Computed values

* Bi2PoTeSe in P2/m: r²SCAN+D4 cell volume per atom 33.9 Å³ per atom
* AgZnSb in P6₃mc: SevenNet-0 (machine-learned potential) (remark: doubtful: it relaxed to a cell whose proportions differ from the given one's by over 8%) cell volume per atom 22.9 Å³ per atom